Computed values

| Formula | Space group | Functional | Electron density of states mass [m_e] | Effective density of conduction states at 300 K [per cm³] | Distance to the next conduction band [eV] | Hole mass [m_e] | Hole density of states mass [m_e] | Effective density of valence states at 300 K [per cm³] |
|---|---|---|---|---|---|---|---|---|
| Ba3TaN3Cl2 | P63cm | r2SCAN meta-GGA | 1.9 | 6.3e+19 | 0.24 | 3.4 | 2.4 | 9.3e+19 |